Simulation summary

| Crystal | Space group | Case | Functional | Remark | Result |
|---|---|---|---|---|---|
| CaY2ZrO6 | R3 | Ca vacancy, in the growth that favours it most | r2SCAN with HSE06 band edges | further charges may be stable | formation energy with Fermi level at valence band top (charge +2) 1.90 eV; formation energy with Fermi level at valence band top (charge +1) 3.09 eV; formation energy with Fermi level at valence band top (charge 0) 4.53 eV; formation energy with Fermi level at valence band top (charge -1) 5.19 eV; formation energy with Fermi level at valence band top (charge -2) 6.95 eV |
| LaSb5O12 | R-3m, #166 | Cl at the O position, Wyckoff site 18h, x = 0.13, y = 0.87, z = 0.72, growth conditions giving the lowest defect formation energy | r2SCAN with HSE06 band edges | - | formation energy with Fermi level at valence band top (charge +1) -0.71 eV; formation energy with Fermi level at valence band top (charge 0) 2.92 eV; formation energy with Fermi level at valence band top (charge -1) 6.19 eV |
| Sr2TbAlSe5 | Cmc21, #36 | Al-on-Tb antisite defect, in the growth regime where the defect forms most readily | r2SCAN+rVV10 with HSE06 band edges | - | formation energy with Fermi level at valence band top (charge +2) 0.79 eV; formation energy with Fermi level at valence band top (charge +1) 0.48 eV; formation energy with Fermi level at valence band top (charge 0) 0.73 eV; formation energy with Fermi level at valence band top (charge -1) 3.25 eV; formation energy with Fermi level at valence band top (charge -2) 6.38 eV |
| Ca4Si2O7F2 | P21/c, #14 | native O interstitial, in the growth regime where the defect forms most readily | r2SCAN with HSE06 band edges | - | formation energy with Fermi level at valence band top (charge +2) 0.93 eV; formation energy with Fermi level at valence band top (charge +1) 1.21 eV; formation energy with Fermi level at valence band top (charge 0) 2.21 eV; formation energy with Fermi level at valence band top (charge -1) 5.43 eV; formation energy with Fermi level at valence band top (charge -2) 7.92 eV |